First-principles data

| formula | symmetry | method | result |
|---|---|---|---|
| EuYRh2B2N2 | P4mm | r2SCAN | absorptive part of the interband relative permittivity at 3 eV 9.4; absorptive part of the interband relative permittivity at 5 eV 5.6 |
| AlAuV₆ | Pm-3 | r2SCAN | absorptive part of the interband relative permittivity at 3 eV 19; absorptive part of the interband relative permittivity at 5 eV 7.6 |
| Rh₂BiO₅ | Pnma | r2SCAN | absorptive part of the interband relative permittivity at 0.5 eV 11; absorptive part of the interband relative permittivity at 0.75 eV 13; absorptive part of the interband relative permittivity at 1 eV 8.0; absorptive part of the interband relative permittivity at 1.25 eV 6.0; absorptive part of the interband relative permittivity at 1.5 eV 3.8; absorptive part of the interband relative permittivity at 2 eV 3.2 |
| Zn₂NiV | P4mm | r2SCAN | absorptive part of the interband relative permittivity at 3 eV 21; absorptive part of the interband relative permittivity at 5 eV 10 |